Simulation summary

At the LAK level, LaMg2Ni9 in R-3m, #166 (remark: doubtful) shows a M_tot of 3.83 μB per formula unit. According to r²SCAN+U+rVV10, CuNiTeSe3O10 in P1 has a M_tot of 0.00 μB per formula unit. At the r²SCAN+U level, CaO4SiV in Imma, #74 shows a M_tot of 0.00 μB per formula unit. According to PBEsol+SOC, Co2FeNi5 in P2/m, #10 (remark: another spin order may be lower) has a M_tot of 9.03 μB per formula unit. At the DFT-r2SCAN level, LiPtIn2 in Fm-3m shows a M_tot of 0.00 μB per formula unit. According to r²SCAN+rVV10, KWSbO6 in Ima2 has a M_tot of 0.00 μB per formula unit. At the DFT-r2SCAN level, Co4GeAs3 in Pm (remark: the magnetic order is undecided) shows a M_tot of 0.49 μB per formula unit. According to r²SCAN+rVV10, SbTe4Tl3 in I-43m, #217 has a M_tot of 0.00 μB per formula unit. At the DFT-r2SCAN level, ReB2-type WB2 in P63/mmc shows a M_tot of 0.00 μB per formula unit. According to DFT-PBE, Co4Pd in Immm (remark: another spin order may be lower) has a M_tot of 7.17 μB per formula unit. At the r²SCAN+D4 level, Pt2Te3 in P6_3/mmc, #194 shows a M_tot of 0.00 μB per formula unit. At the PBE+U level, MnO4Rb4 in P-1, #2 (remark: another spin order may be lower) shows a M_tot of 3.00 μB per formula unit. According to DFT-r2SCAN, H6KMgPd2 in Fm-3m, #225 has a M_tot of 0.00 μB per formula unit. According to DFT-r2SCAN, NNaO2Sc2 in P-3m1, #164 has a M_tot of 0.00 μB per formula unit. According to r²SCAN+rVV10, As4Nb2O20WZr in Pm, #6 has a M_tot of 0.00 μB per formula unit. At the DFT-PBEsol level, FeCo2Pt in Cm (remark: another spin order may be lower) shows a M_tot of 6.60 μB per formula unit.